Computed values

DFT-HSE06 run on K4BeP2 (R-3m, rhombohedral) finished: computed smallest valence-to-conduction band separation at the same k-point = 1.93 eV, bandgap calculated with spin–orbit coupling (SOC) = 1.89 eV
DFT-r2SCAN run on Nb3Ge2 (P4/mbm, tetragonal) finished: phonon energy at 50% accumulation of the 77 K electrical resistivity = 14 meV
DFT-PBEsol run on YScAlN3 (P3m1, trigonal) finished: mean atomic volume = 11.2 Å³ per atom
r²SCAN+rVV10 run on TlIn2Ga3I6 (C2/m, monoclinic) finished: computed direct band gap with SOC = 1.32 eV
r²SCAN+D4 run on CuGa2O3(OH) (Pmn2_1, orthorhombic) finished: incompressibility = 147 GPa
DFT-r2SCAN run on Hf2Ga2Al (Fdd2, orthorhombic) finished: unscreened Drude ħω_p = 3.61 eV, lowest principal unscreened plasma frequency = 2.97 eV, lowest-energy plasmon = 16.30 eV, solar absorptance of an opaque sample = 46 %, luminous transmittance of a 10 nm thick film = 24 %, width of the photon-energy range with hyperbolic dispersion = 0.00 eV
DFT-r2SCAN run on Hf2Mn3Ir (R-3m, rhombohedral) (remark: the magnetic order is undecided) finished: magnetization M = 0.00 μB per atom
DFT-r2SCAN run on Ti2CrSn4 (Ama2, orthorhombic) finished: crystal density = 7.10 g cm⁻³, energy above the lowest-energy combination of other phases = 113 meV per atom, cohesive energy per atom = 3.80 eV per atom, DOS at EF = 0.56 per eV per atom
r²SCAN+rVV10 run on C44H22F4N4 (P-1, triclinic) finished: n(F 2p) per atom summed over filled states = 5.0, occupied F 2p band centre relative to the VBM = -7.03 eV
DFT-r2SCAN run on Ba2CePtO6 (Fm-3m, cubic) finished: root-mean-square displacement of Ba along one axis at 0 K = 0.038 Å, root-mean-square displacement of Ce along one axis at 0 K = 0.029 Å, root-mean-square displacement of Pt along one axis at 0 K = 0.025 Å, root-mean-square displacement of O along one axis at 0 K = 0.062 Å
DFT-HSE06 run on Co0.75Mg0.25CrO4 (Cmcm, orthorhombic), disordered solid solution finished: computed bandgap energy = 2.67 eV
DFT-r2SCAN run on (10-11) SrYPd4In2 surface (P-6m2, hexagonal), Pd termination above Pd finished: electron work function = 4.12 eV
r²SCAN+rVV10 run on BiScO3 (R3c, rhombohedral) finished: magnetization M = 0.00 μB per atom
r²SCAN shifted to the HSE06 gap run on Li3RhH6 (Pnma, orthorhombic) finished: direct absorption onset at α = 1 μm⁻¹ = 3.96 eV, computed E_onset − Eg = 0.45 eV, direct absorption onset at α = 10 μm⁻¹ = 4.62 eV, direct contribution to the absorption coefficient at 589 nm = 0.00 per μm, theoretical maximum power conversion efficiency of a 0.5 μm thick solar cell from direct absorption = 0.0 %
DFT-r2SCAN run on Sc2AuSi (Amm2, orthorhombic) finished: incompressibility = 104 GPa
r²SCAN+rVV10 with dielectric-dependent hybrid r²SCAN band edges run on ZnSnP2 (110)/ZnSe (110) interface (remark: not checked against measurements) finished: band offset VBM(ZnSnP2) − VBM(ZnSe) = 0.76 eV, band offset CBM(ZnSnP2) − CBM(ZnSe) = -0.21 eV
r²SCAN with HSE06 band edges run on HfSnO4 (Cmmm, orthorhombic), Sb at the Sn position, at the allowed chemical potentials that minimize its formation energy finished: E_form at the VBM (q = +1) = -2.88 eV, E_form at the VBM (q = -1) = 4.32 eV
r²SCAN with HSE06 band edges run on Cu contact on H-terminated diamond (110) (remark: this method failed its lab check) finished: Schottky barrier to the conduction band = 4.89 eV, Schottky barrier to the valence band = 0.41 eV
r²SCAN+rVV10 run on Ba(IO3)2 (P2_1/c, monoclinic) finished: computed smallest valence-to-conduction band separation at the same k-point = 3.84 eV
r²SCAN+rVV10 run on Fr3NpCl6 (C2/m) finished: unsigned on-site spin magnetic moment (Np, w/ SOC) = 3.55 μB, net spin moment with SOC = 3.88 μB per formula unit
r²SCAN+rVV10 run on HfSnS4 (P2/m) finished: minimum hafnium–sulfur bond distance d_min = 2.54 Å, minimum tin–sulfur bond distance d_min = 2.55 Å
DFT-HSE06 run on MgSiO3 post-perovskite (Cmcm), +1.12% shear strain between [010] and [100] finished: computed minimum direct band gap = 7.098 eV, E_strain = 0.229 meV per atom, shear stress = 0.811 GPa [experiment: unstrained MgSiO3 (enstatite, Pbca): band gap 8.8 eV (300 K, normal-incidence specular reflectance)]
DFT-r2SCAN run on Rh2CrSn (P4/mmm, tetragonal) finished: magnetization M = 0.00 μB per atom
DFT-r2SCAN run on ZrW14Mo (Cmmm) finished: ħω_p = 6.32 eV, root-mean-square Fermi velocity = 8.23 ×10⁵ m/s, ρλ = 10.9 ×10⁻¹⁶ Ω m², smallest principal plasma frequency = 6.22 eV, max. plasma freq. = 6.44 eV, ρλ along the most favorable axis = 10.4 ×10⁻¹⁶ Ω m²